PET-OMAD-S (machine-learned potential) predicts that the titanium tungsten nitride TiWN$_{2}$ in Pmm2 has a cell volume V of 38.79 Å³ and a number of atoms in the cell of 4.
PBE+D3(BJ) gives α-bismuth(III) selenide a cell volume V (hexagonal axes) of 421.4 Å³ and a number of formula units Z of 3.
r²SCAN predicts that rock-salt scandium monosulfide has a cell volume V (8 atoms) of 142.0 Å³.
r²SCAN predicts that La4AuGa12 in Im-3m has a cell volume V of 711.6 Å³ and a number of atoms in the cell of 34.
MACE-MPA-0+D3(BJ) (machine-learned potential) gives BaCaLaNbO$_{6}$ in I$\bar{4}$ a cell volume V (Z = 2) of 306.3 Å³.
MACE-MPA-0 (machine-learned potential) predicts that AgNO3 in R-3c has a cell volume V (hexagonal axes, 30 atoms) of 431.0 Å³.
optB88-vdW predicts that HfNCl in Pmmn has a cell volume V of 115.1 Å³ and a number of formula units Z of 2.
MACE-MPA-0 (machine-learned potential) gives the gold silver antimonide AuAg$_{4}$Sb in P2/m a cell volume V (6 atoms) of 115.7 Å³ and a volume per atom of 19.28 Å³.
LDA gives the zirconium tungsten silicide ZrWSi in Ima2 a cell volume V (12 atoms) of 192.7 Å³.
r2SCAN+rVV10 predicts that K2TlLaCl6 in P21/c has a cell volume V (20 atoms) of 639.4 Å³ and a volume per atom of 31.97 Å³.
GGA-PBEsol gives intermetallic Pd$_{3}$Pt$_{2}$Fe$_{3}$ in R$\bar{3}$m (remark: not the ground state) a cell volume V (hexagonal axes, Z = 3) of 333.7 Å³ and a volume per atom of 13.91 Å³.
WC gives the lanthanum bismuth aluminum oxide LaBiAl$_{2}$O$_{6}$ in R32 a cell volume V (hexagonal axes, 30 atoms) of 325.8 Å³.
LDA gives cubic indium(III) phosphide in F$\bar{4}$3m a cell volume V of 196.7 Å³ and a number of formula units Z of 4.
HSE06+D3(BJ) predicts that Sn$_{2}$S$_{3}$ (tin sesquisulfide) in C2/m has a cell volume V of 219.1 Å³ and a number of formula units Z of 2.
r²SCAN gives K2RhO3 in Immm a cell volume V (Z = 2) of 202.1 Å³.
r²SCAN gives Na$_{2}$La$_{2}$Mn$_{2}$AlO$_{10}$ in I4/mmm a cell volume V of 391.0 Å³, a number of formula units Z of 2 and a volume per atom of 11.50 Å³.